Calculated properties

Compound, Space group, Theory, Remark, Result
dibismuth tetroxide (BiO₂), C2/c, r²SCAN+D4, -, volume of the unit cell 337.9 Å³; number of atoms in the cell 24
Li5AgS3, Imm2, r²SCANh, -, unit-cell volume (Z = 2) 290.0 Å³
TiAg2In, P4mm, DFT (r2SCAN), -, unit-cell volume (4 atoms) 72.79 Å³
HfSi₅Ge₆, C2, SevenNet-l3i5 (machine-learned potential), -, cell volume V (24 atoms) 545.6 Å³
SiSn, Fm-3m, DFT (r2SCAN), -, unit-cell volume 177.8 Å³; number of atoms in the cell 8
rubidium hafnium platinum bromide (Rb₄HfPtBr₁₂), P3̄m1, DFT (PBE), -, volume of the unit cell 679.7 Å³; number of formula units Z 1; volume per atom 37.76 Å³
BiBeSiBO₆, Pca2₁, DFT (r2SCAN), -, cell volume V (Z = 4) 419.2 Å³; volume per atom 10.48 Å³
praseodymium cobalt silicide (PrCoSi), P4/nmm, DFT (r2SCAN), -, unit cell volume (6 atoms) 116.9 Å³; volume per atom 19.49 Å³
gallia (Ga₂O₃), R3̄, rMS-RPBEl, doubtful: the cell isn't fully relaxed, "unit cell volume (hexagonal axes, 30 atoms) 314.6 Å³"
Ga₄AlP₂Sb₃, Cm, HSE12s, -, unit cell volume 503.1 Å³; number of formula units Z 2; volume per atom 25.15 Å³
LiGa3, P42/mnm, DFT (r2SCAN), -, conventional cell volume 279.2 Å³; number of atoms in the cell 16
intermetallic RhCu₇, Fm3̄m, DFT (PBEsol), -, unit cell volume 373.8 Å³; number of atoms in the cell 32